Simulation summary

We ran MACE-MPA-0 (machine-learned potential) on Ag2CdGeTe3Se [Cm] and found that its unit cell volume (Z = 2) is 510.0 Å³.
We ran r2SCAN+rVV10 on LaO(O3) [Pcca] and found that its unit cell volume (Z = 4) is 275.0 Å³.
When CaRh2P [Cmcm] is calculated with DFT (r2SCAN), the unit cell volume (16 atoms) is 274.2 Å³.
When YVO4 [P4/nbm] is calculated with PET-OMat-S (machine-learned potential), the unit cell volume (12 atoms) is 144.9 Å³.
When Mg2HgSn [Fm-3m] is calculated with hybrid DFT (HSE06), the unit cell volume is 361.9 Å³ and the number of atoms in the cell is 16.
When Ga2AlAs3 [Imm2] is calculated with GFN1-xTB (tight binding), the unit cell volume is 278.4 Å³ and the number of atoms in the cell is 12.
When La2WO6 [P2/c] is calculated with DFT (r2SCAN), the unit cell volume is 514.8 Å³, the number of atoms in the cell is 36 and the volume per atom is 14.30 Å³.
We ran r2SCAN+U on LuCu3In2O6 [C2/m] and found that its unit cell volume (Z = 2) is 336.2 Å³.
We ran r2SCAN+rVV10 on Pt3HgIn2 [P6/mmm] and found that its unit cell volume is 121.9 Å³ and its number of formula units Z is 1.
When GaAl2P3 [P31m] is calculated with PET-MAD-S 1.6 (machine-learned potential), the unit cell volume (12 atoms) is 245.9 Å³ and the volume per atom is 20.49 Å³.
When Y4Zr3O12 [P-1] is calculated with DFT (r2SCAN), the unit cell volume is 500.1 Å³, the number of atoms in the cell is 38 and the volume per atom is 13.16 Å³.
When Zr2CN [P3m1] is calculated with rev-vdW-DF2, the unit cell volume (Z = 3) is 150.0 Å³.
When CsYI3 [P63/mmc] is calculated with r2SCAN+rVV10, the unit cell volume is 873.2 Å³ and the number of formula units Z is 4.
We ran HSE12s on CoAu3 [P4/mmm] (remark: not the ground state) and found that its unit cell volume is 66.90 Å³ and its number of formula units Z is 1.
We ran hybrid DFT (HSE06) on Heusler NbRu2Ga [Fm-3m] and found that its unit cell volume (16 atoms) is 230.7 Å³.
When Sc2InN3 [P63/mcm] is calculated with DFT (r2SCAN), the unit cell volume (Z = 2) is 145.1 Å³ and the volume per atom is 12.09 Å³.
We ran DFT (PBEsol) on HfZrTiN3 [C2/m] and found that its unit cell volume is 261.5 Å³, its number of atoms in the cell is 24 and its volume per atom is 10.89 Å³.
When PdAu8 [I4/mmm] is calculated with DFT (PBEsol), the unit cell volume (18 atoms) is 300.5 Å³.
When Mn4Co2SnSi [P-4m2] is calculated with DFT (PBEsol) (remark: doubtful), the unit cell volume (8 atoms) is 94.30 Å³.
When SnBi2Te4 [I-4m2] is calculated with DFT (PBEsol), the unit cell volume is 478.6 Å³, the number of atoms in the cell is 14 and the volume per atom is 34.19 Å³.
We ran r2SCAN+rVV10 on CaIn2P2 [P63/mmc] and found that its unit cell volume is 245.1 Å³ and its number of formula units Z is 2.
When 2H delafossite AgAlO2 is calculated with DFT (PBEsol), the unit cell volume is 87.68 Å³ and the number of atoms in the cell is 8.
When Ti6PdSn [Pm-3] is calculated with PET-MAD-S 1.6 (machine-learned potential), the unit cell volume is 134.7 Å³ and the number of atoms in the cell is 8.
We ran PET-OMat-S (machine-learned potential) on RuNiGeSi [P21] and found that its unit cell volume is 103.9 Å³ and its number of formula units Z is 2.